DFT results

When CClN (Pmmn) (at 4.5 GPa) is calculated with HSE06+D3, the electron effective mass is 0.71 m_0. We ran r²SCAN+U+rVV10 on Cs₂SrTiCl₆ (Fm3̄m) and found that its electron effective mass is 2.80 m_0. We ran r2SCAN meta-GGA on Na3CrV2S6 (C2/m) and found that its electron effective mass is 1.30 m_0. We ran rVV10 on C4H16Cl6N2Pt (Immm) (at 8 GPa) and found that its electron effective mass is 0.78 m_0. When AcS₂ (P2₁/c) is calculated with r²SCAN+rVV10, the electron effective mass is 0.40 m_0. When Rb₃USn₂S₆ (C2/m) is calculated with r²SCAN+rVV10, the electron effective mass is 12.00 m_0. When CaZn2N2 (P-3m1) is calculated with r2SCAN meta-GGA, the electron effective mass is 0.17 m_0. When Cs2K2Cd3O5 (P-1) is calculated with r2SCAN meta-GGA, the electron effective mass is 0.37 m_0. When Ba4Ti2IrO10 (Cmce) is calculated with r2SCAN meta-GGA, the electron effective mass is 25.00 m_0. When Na₂Np₂HfS₆ (C2/m) is calculated with r2SCAN meta-GGA, the electron effective mass is 0.49 m_0. We ran r2SCAN meta-GGA on ordered Na₀.₅Li₀.₅SrH₃ (Fm3̄m) and found that its electron effective mass is 0.43 m_0. We ran r²SCAN+rVV10 on Ca₃BiBr₃ (Pm3̄m) and found that its electron effective mass is 0.53 m_0. When MgSnAsSb (R3m) is calculated with r2SCAN meta-GGA, the electron effective mass is 0.06 m_0. When Na3Ba3BiAs2 (P-62m) is calculated with r²SCAN+rVV10, the electron effective mass is 0.35 m_0. We ran BEEF-vdW on Pb₂OSe (P4/nmm) (remark: doubtful) and found that its electron effective mass is 0.42 m_0. When SrTbCuTe₃ (Cmcm) is calculated with r²SCAN+rVV10, the electron effective mass is 0.53 m_0. We ran DFT (PBEsol) on ordered Co₂AsPSe₀.₅S₁.₅ (P1) and found that its electron effective mass is 1.52 m_0. We ran r2SCAN meta-GGA on K₃MgZn₂Sb₃O₁₂ (C2) and found that its electron effective mass is 0.51 m_0. When Rb₂Au₂P₂S₆ (C2/m) is calculated with r²SCAN+rVV10, the electron effective mass is 0.35 m_0. When K4SnO3 (Pbca) is calculated with r2SCAN meta-GGA, the electron effective mass is 1.20 m_0. We ran DFT (PBEsol) on silver dicyanamide (Pnma) (remark: doubtful) and found that its electron effective mass is 0.68 m_0. We ran DFT (PBEsol) on RuFeP4 (P2/m) (+1% biaxial strain in the (001) plane) (remark: doubtful: the gap is so narrow that the bands may be inverted) and found that its electron effective mass is 1.22 m_0. When C₉H₁₂O₄ (P1̄) is calculated with r²SCAN+rVV10, the electron effective mass is 4.70 m_0. We ran r²SCAN+U+rVV10 on Cs₂NaCrCl₆ (Fm3̄m) and found that its electron effective mass is 1.80 m_0.